Computed values

Calculations on Li16Mn7ZrTe8O48 in R3 with a learned potential, harmonic, at constant volume, without any electrons' part, on a structure that the potential relaxed and DFT didn't yield a harmonic heat capacity at 298 K by a learned potential of 1416 J/(mol K).

Calculations on Sr2GeO3 in P21/c with PET-MAD, harmonic, at constant volume, on a structure that the potential relaxed and DFT didn't yield a harmonic heat capacity at 298 K by a learned potential of 127.8 J/(mol K).

Calculations on CdZn4O5 in Cmc21 with PET-MAD, harmonic, at constant volume, on a structure that the potential relaxed and DFT didn't yield a harmonic heat capacity at 298 K by a learned potential of 203 J/(mol K).

Calculations on SiSeS in P21/c, #14 with a learned potential, harmonic, at constant volume, without any electrons' part, on a structure that the potential relaxed and DFT didn't yield a harmonic heat capacity at 298 K by a learned potential of 62.7 J/(mol K).